Calculated properties

AgPd2Te3 in P-3m1 | r²SCAN | electrons per atom (filled shells, Te 5p): 4.2 | band centre from the Fermi level (filled shells, Te 5p): -2.90 eV
trigonal Ba1 Bi1 Mg2 Sb1 in P3m1 | r2SCAN+rVV10 | energy above hull: 2 meV/atom | cohesive energy: 3.11 eV/atom | density: 5.21 g/cm³ | formation energy with spin-orbit coupling: -0.861 eV/atom
monoclinic Ni1 P2 Se6 in C2 | r2SCAN+SOC (remark: The undoped crystal's own electrons and holes change the coefficient by 10 μV/K or more up to 10¹⁸ per cm³ at 300 K, up to 10²⁰ at 600 K and up to 10²¹ at 900 K, and the second set's often at heavier doping and lower temperature too. Those values, of which some even have their sign reversed, hang on the gap, and on giving electrons and holes the same relaxation time. r2SCAN usually makes a gap too narrow. HSE06 gives these bands a gap of 0.56 eV) | undoped conductivity over relaxation time (300 K): 0.061 ×10¹⁸ per Ω m s | undoped conductivity over relaxation time (600 K): 1.2 ×10¹⁸ per Ω m s | undoped conductivity over relaxation time (900 K): 3.9 ×10¹⁸ per Ω m s
trigonal Ag2 P2 Th1 in P-3m1, at 600 K | r²SCAN | cubic forces at classical thermal displacements percent of harmonic: 28 | four phonon percent of heat carrying phonons scattering: 37 | tunnelling percent of conductivity: 11
Sr2AgZn7 in P-4m2 | r²SCAN | unscreened plasma energy of free electrons: 5.38 eV | least unscreened plasma energy over polarisations: 4.55 eV | lowest plasmon: 10.42 eV | plasmonic quality −ε1/ε2 at 633 nm: 1.4 | sunlight absorbed by an opaque piece: 24 % | daylight through a 10 nm film: 32 %
monoclinic Br2 Ge1 I1 Rb1 in P21/m | r2SCAN+rVV10 shifted to the HSE06 gap | refractive index at long wavelengths: 2.03 | electronic permittivity: 4.12 | refractive index at 589 nm: 2.13 | birefringence at long wavelengths: 0.259 | birefringence at 589 nm: 0.358 | Abbe number: 13
cubic Pd3 Rh1 in Pm-3m | vdW-DF2 | lowest optical phonon at the zone centre (negative if imaginary): 127.8 cm⁻¹
DyVO4 in I41/amd, electrons | r2SCAN+SOC | highest power factor over relaxation time (300 K): 4.4 ×10¹⁰ W/(m K² s) | highest power factor over relaxation time (600 K): 12 ×10¹⁰ W/(m K² s) | highest power factor over relaxation time (900 K): 20 ×10¹⁰ W/(m K² s)
CdSb2O6 in P-31m | r²SCAN | energy above hull: 0.0 meV/atom | cohesive energy: 4.12 eV/atom | density: 6.49 g/cm³ | formation energy with spin-orbit coupling: -1.533 eV/atom
tetragonal Ir1 Mn1 P2 Sr1 in I-4m2 | r²SCAN | plasma frequency: 1.82 eV | rms Fermi velocity: 3.03 ×10⁵ m/s | resistivity times mean free path: 48.9 ×10⁻¹⁶ Ω m² | lowest plasma frequency: 1.77 eV | highest plasma frequency: 1.84 eV | resistivity times mean free path along best axis: 43.9 ×10⁻¹⁶ Ω m²
tetragonal Mn1 Sb1 Ti1(100) slab in P4/nmm, 10.2 Å film | MS-PBEl (remark: doubtful) | work function: 3.92 eV
LaZn(100) on top of BiOF(001) | r2SCAN+rVV10 (remark: this method failed a lab check: work of separation) | work of separation: 1.38 J/m²
Sc2AlB6 in P6/mmm | r²SCAN | states at the Fermi level per eV per atom of its element (Sc 3d): 0.60 | states at the Fermi level per eV per atom of its element (Al 3p): 0.060 | states at the Fermi level per eV per atom of its element (B 2p): 0.10
Ni4Rh4Cu in I4/mmm | r²SCAN | permittivity at 633 nm (ε1): -19 | permittivity at 633 nm (ε2): 29
Sr8PdPtAu2 in P2/m | r²SCAN | states at the Fermi level: 0.48 per eV per atom
La2Ti2O7 in Cmc21 | HSE | calculated least direct gap: 4.62 eV | calculated band gap with spin-orbit coupling: 4.45 eV [expt.: La2Ti2O7 (P21): optical gap = 4.0 eV; La2Ti2O7 (monoclinic perovskite, P21): band gap = 3.8 eV]
cubic F6 Ga1 La1 in Fm-3m, conduction-band electrons | HSE06+SOC | Seebeck coefficient at 600 K (doping 1e+18 per cm³): -530 μV/K | Seebeck coefficient at 600 K (doping 1e+19 per cm³): -334 μV/K | Seebeck coefficient at 600 K (doping 1e+20 per cm³): -151 μV/K
orthorhombic arsenic selenide in Pnma, native As interstitial | r2SCAN+rVV10 with HSE06 band edges (remark: further charges may be stable; The perfect crystal gains by a distortion that a defect or a carrier set off in another calculation, so it is probably unstable at 0 K, and these numbers are for the undistorted form) | transition level above valence band (+3/+1): 0.86 eV | transition level below conduction band (+3/+1): 0.41 eV
triclinic Br6 Cl2 Fe2 In1 in P1 | r2SCAN+U+rVV10 | volume: 31.8 Å³ per atom
triclinic C11H19NO6 in P-1 | r2SCAN+rVV10 | mean electron mass: 32.00 electron masses
tetragonal Au1 Cu1 Sb2 Se4 in I-4 | r²SCAN | hole mass (harmonic mean over directions): 0.598 m_e
orthorhombic La1 Sn1 Ti2 in Cmcm | r²SCAN | net moment: 0.21 μB per atom
tetragonal Cr1 Pd9 Sb2 in P4/mmm | r²SCAN (remark: metallic, and in good metals electrons carry most of the heat) | bulk over shear modulus: 2.92 | longitudinal sound speed: 4.63 km/s | transverse sound speed: 2.25 km/s | mean sound speed: 2.52 km/s | Debye temperature: 300 K | minimum lattice thermal conductivity: 0.81 W/(m K)
monoclinic Ni(H2PO2)2·6H2O in C2/c | r2SCAN+rVV10 | Curie Weiss temperature: -0.36 K